DFT results

* Pt₂PaAcGe₂ (space group P3̄m1): r2SCAN Ac 6d partial density of states at the Fermi level per eV per Ac atom 0.087, Ac 5f partial density of states at the Fermi level per eV per Ac atom 0.028, Pa 6d partial density of states at the Fermi level per eV per Pa atom 0.10, Pa 5f partial density of states at the Fermi level per eV per Pa atom 0.35, Pt 5d partial density of states at the Fermi level per eV per Pt atom 0.042, Ge 4s partial density of states at the Fermi level per eV per Ge atom 0.001